Q: What does r2SCAN give for hexagonal La2Pt3Ga6 in P-62m?
A: The ρλ along the worst axis is 25.8 ×10⁻¹⁶ Ω m².

Task: estimate the r2SCAN result for YZr4Ru5 in P4/mmm.
Answer: ρλ along the worst axis 28.5 ×10⁻¹⁶ Ω m²

Q: What does r2SCAN give for tetragonal Sr2Pd4CuGe3 in P-4m2?
A: The ρλ along the worst axis is 26.7 ×10⁻¹⁶ Ω m².

Q: What does r2SCAN give for orthorhombic Ca2AgSi3 in Fmmm?
A: The ρλ along the worst axis is 104 ×10⁻¹⁶ Ω m².